Computed values

| compound | symmetry | system | functional | remark | result | measured |
|---|---|---|---|---|---|---|
| Nb3SBr7 | P3m1 | - | r2SCAN+rVV10 | - | formation enthalpy -1.2 eV atom⁻¹ | - |
| Ag₄RhF₇ | F4̄3m, No. 216 | - | r2SCAN meta-GGA | - | mean Bader basin volume V_Bader of Ag 20.6 Å3; mean Bader basin volume V_Bader of Rh 12.2 Å3; mean Bader basin volume V_Bader of F 14.4 Å3 | - |
| Ti2PtAl3 | P3m1 | - | PET-OMat-S (machine-learned potential) | - | formation enthalpy -0.3 eV atom⁻¹ | - |
| CrRh2 | I4/mmm | - | r2SCAN meta-GGA | - | unit cell dimension a 2.666 angstrom; c 10.97 angstrom; mass per unit volume 10.99 g/cm³; mean NN distance 2.548 angstrom | - |
| KSrAsO₄·8H₂O | I4₁md, No. 109 | valence-band holes | r2SCAN+SOC | The holes are so heavy that they may hop rather than move in bands, which the calculation assumes | thermopower S with 1e+18 carriers/cm³ at 600 K 813 uV/K; thermopower S with 1e+19 carriers/cm³ at 600 K 614 uV/K; thermopower S with 1e+20 carriers/cm³ at 600 K 416 uV/K; thermopower S with 1e+21 carriers/cm³ at 600 K 216 uV/K | - |
| Ti₂CoPt₂CuAl₂ | P4̄m2, No. 115 | [001], [100] shear strain component = +4.5% | DFT (PBEsol) | not the ground state | D(E) averaged from about 0.2 eV below to about 0.2 eV above E_F 0.565 states/eV per atom; spin polarization ratio near the Fermi energy -14.73 %; maximum local spin moment 1.356 μB; strain energy E_s 9.415 meV/atom; shear stress component 4.744 GPa | - |
| LaNiPtSn₂ | P4/nmm, No. 129 | - | vdW-DF | - | D(E) averaged from about 0.2 eV below to about 0.2 eV above E_F 0.583 states/eV per atom | - |
| LaGe₃ | R3̄m, No. 166 | - | r2SCAN meta-GGA | - | K_0 70 GPa | - |
| alpha-SrSiO3 | C2/c | - | r2SCAN (on a learned potential's structures, which DFT didn't relax again where its forces were small, with any size correction from that potential's own relaxations) | - | 3D migration barrier of interstitial H 1.319 eV | - |
| Ca₃PBr₃ | I4₁32, No. 214 | - | r2SCAN+rVV10 | - | mean Bader basin volume V_Bader of Ca 13.9 Å3; mean Bader basin volume V_Bader of P 37.8 Å3; mean Bader basin volume V_Bader of Br 39.9 Å3 | - |
| BeGeN₂ | Pna2₁, No. 33 | N on the Ge site (NGe) | r2SCAN with HSE06 band edges | - | no-phonon line energy for hole trapping by the defect in charge state -1 2.95 eV; relaxation energy E_rel (hole capture, initial charge -1) 0.57 eV; mean energy of the phonons coupled to hole capture by a centre of charge -1 72 meV; lower bound on the HR factor for hole capture at charge -1 7.9; classical activation energy for non-radiative capture of a hole by the defect with charge -1 2.51 eV; E_em (radiative h⁺ capture, initial charge -1) 2.39 eV | - |
| BaTeF₆ | P2₁/c, No. 14 | - | HSE06 hybrid DFT | - | calculated band gap 6.7 eV | - |
| C₇H₁₄Cl₂N₄O₂Zn | P1̄, No. 2 | - | r2SCAN+rVV10 | - | C24 -0.5 GPa; C25 3.2 GPa; C26 -0.2 GPa; C34 2.2 GPa; C35 2.6 GPa; C36 -1.0 GPa | - |
| SrGeSe₂ | Pmc2₁, No. 26 | - | r2SCAN meta-GGA | - | n_a 3.566; refractive index for polarisation parallel to the b-axis 2.950; refractive index for polarisation parallel to the c-axis 2.744 | - |
| geikielite (MgTiO₃) | - | - | MN15-L | - | calculated band gap 4.6 eV | band gap = 3.7 eV (geikielite) |
| Bi₃SnS₆ | P2₁/m, No. 11 | - | r2SCAN+rVV10 | elastically unstable | mass per unit volume 6.05 g/cm³ | - |